Calculated properties

LiSiON (Pca21, No. 29) | DFT-r2SCAN | maximum TSM electromechanical coupling k²: 3.4 % | maximum e_31,f: 0.48 C/m² | maximum energy harvesting figure of merit: 4.1 GPa
LaHfO2N (I212121, No. 24) | DFT-r2SCAN | maximum TSM electromechanical coupling k²: 0.9 % | maximum e_31,f: 0.91 C/m² | maximum energy harvesting figure of merit: 2.3 GPa
SrSiAs2 (I-42d, No. 122) | r²SCAN+rVV10 and r²SCAN | maximum TSM electromechanical coupling k²: 26.6 % | maximum e_31,f: 2.11 C/m² | maximum energy harvesting figure of merit: 24.4 GPa
Li2CoSnS4 (Pc) | r²SCAN and PBEsol+U | maximum TSM electromechanical coupling k²: 1.6 % | maximum e_31,f: 0.21 C/m² | maximum energy harvesting figure of merit: 0.61 GPa